Calculated properties

We ran DFT-r2SCAN on Cs2HgTe2 (Pbam) and found that its electron band mass is 0.43 m0.
We ran DFT-PBE on diamond (C) (+1.6% axial strain in the [001] direction) and found that its electron band mass is 0.40 m0. In the lab, unstrained C (diamond, Fd-3m) shows an electron mass of 0.386 m_e (single crystal, conductivity, time-resolved cyclotron resonance).
We ran AM05 on rutile SnO2 (P42/mnm) (+1.5% biaxial strain in the (001) plane) and found that its electron band mass is 0.19 m0. When unstrained SnO2 (P42/mnm) is measured, the electron mass is 0.3 m_e (density-of-states).
When InBN₂ (P4̄m2, no. 115) is calculated with DFT (LDA), the electron band mass is 0.18 m0.
We ran r2SCAN+rVV10 on PtSnS (P2₁3, no. 198) and found that its electron band mass is 1.62 m0.
When MgGeN₂ (R3̄m, no. 166) is calculated with DFT-PBEsol, the electron band mass is 0.39 m0.
We ran HSE06 with spin-orbit coupling where it matters on ZrSe₂S (P2₁/m, no. 11) (carriers: electrons) and found that its electron band mass is 0.27 m0.
We ran DFT-PBEsol on AlBPSb (P3m1) and found that its electron band mass is 0.26 m0.
When Al3Ta3N8 (Pm) is calculated with rev-vdW-DF2, the electron band mass is 0.99 m0.
We ran DFT-PBE on CaZn₂As₂ (P3̄m1, no. 164) (under 4 GPa) (remark: doubtful) and found that its electron band mass is 0.29 m0.
We ran PBE+D3(BJ) on sphalerite ZnSe and found that its electron band mass is 0.10 m0. Measurements on it find an electron mass of 0.17 m_e (zincblende, 300 K, density-of-states).
When BN (F4̄3m, no. 216) ((110) plane strained biaxially by +1%) is calculated with PBE+D3, the electron band mass is 0.39 m0.
When 3C-SiC (F-43m) (+4.5% biaxial strain in the (110) plane, other dimensions held) is calculated with DFT-PBEsol, the electron band mass is 0.30 m0. Measurements on unstrained SiC (zincblende, F-43m) find an electron mass of 0.31 m_e.
When B₃N₂P (I4̄m2, no. 119) is calculated with DFT-r2SCAN, the electron band mass is 0.43 m0.
We ran PBE+D3(BJ) on KLi₃I₄ (Pm3̄m, no. 221) and found that its electron band mass is 0.31 m0.
When CaBi₂Br₂ (P3̄m1, no. 164) is calculated with r2SCAN+rVV10, the electron band mass is 0.09 m0.